Simulation summary

r²SCAN+rVV10 gives Sc4TaN5 (Immm) a cell volume V (Z = 2) of 220.0 Å³ and a volume per atom of 11.00 Å³.